Q: What does r²SCAN give for Ta3Au4 (No. 139)?
A: The volume-normalized absorption cross section of a small nanosphere in water (400–700 nm) is 12 μm²/μm³ and the volume-normalized absorption cross section of a small nanosphere in water (700–1350 nm) is 4.9 μm²/μm³.

Q: What does PBEsol+DMFT give for Cr3Al2B2 (Cmmm) (+2% biaxial strain in the (001) plane, other dimensions held) (remark: not the ground state)?
A: The theoretical energy band gap is 0.0 eV.